First-principles data

DFT-r2SCAN run on Y₄NiRh₂ in R3̄m finished: wavelength (dip in reflectance) = 470 nm, reflectance (dip in reflectance) = 37 %
DFT-r2SCAN run on Y3Cu4Ge2Si2 in Immm finished: wavelength (dip in reflectance) = 560 nm, reflectance (dip in reflectance) = 46 %
DFT-r2SCAN run on TiMoC2 in R3m finished: wavelength (dip in reflectance) = 460 nm, reflectance (dip in reflectance) = 48 %
DFT-r2SCAN run on MgTiNb in P4/nmm finished: wavelength (dip in reflectance) = 510 nm, reflectance (dip in reflectance) = 47 %
r²SCAN+rVV10 run on CsH2Te in Cmcm finished: wavelength (dip in reflectance) = 690 nm, reflectance (dip in reflectance) = 9 %
DFT-r2SCAN run on Ti₂AgAu in P4mm finished: wavelength (dip in reflectance) = 460 nm, reflectance (dip in reflectance) = 46 %
DFT-r2SCAN run on Y₆Pd₅Sn in Cmmm finished: wavelength (dip in reflectance) = 430 nm, reflectance (dip in reflectance) = 28 %
DFT-r2SCAN run on ScTiZn₂ in P4/mmm finished: wavelength (dip in reflectance) = 670 nm, reflectance (dip in reflectance) = 49 %
DFT-r2SCAN run on TmCuAs₂ in P4/nmm finished: wavelength (dip in reflectance) = 460 nm, reflectance (dip in reflectance) = 37 %
DFT-r2SCAN run on TlCu₂S₂ in I4/mmm finished: wavelength (dip in reflectance) = 470 nm, reflectance (dip in reflectance) = 23 %
DFT-r2SCAN run on Li2AuSn in F-43m finished: wavelength (dip in reflectance) = 520 nm, reflectance (dip in reflectance) = 6 %
DFT-r2SCAN run on La2Ru2Cu in Immm finished: wavelength (dip in reflectance) = 610 nm, reflectance (dip in reflectance) = 54 %
r²SCAN+rVV10 run on CaIrSn in P4/nmm finished: wavelength (dip in reflectance) = 440 nm, reflectance (dip in reflectance) = 38 %
DFT-r2SCAN run on La3RhGa3Sn2 in P-62m finished: wavelength (dip in reflectance) = 550 nm, reflectance (dip in reflectance) = 48 %
DFT-r2SCAN run on Ba3Pd2In3 in Cmcm finished: wavelength (dip in reflectance) = 400 nm, reflectance (dip in reflectance) = 42 %
DFT-r2SCAN run on Y₂FeSi in Amm2 finished: wavelength (dip in reflectance) = 670 nm, reflectance (dip in reflectance) = 46 %
r²SCAN+rVV10 run on La₅AgTe₄ in Immm finished: wavelength (dip in reflectance) = 570 nm, reflectance (dip in reflectance) = 19 %
DFT-r2SCAN run on YbCoGe₂ in Cmcm finished: wavelength (dip in reflectance) = 500 nm, reflectance (dip in reflectance) = 33 %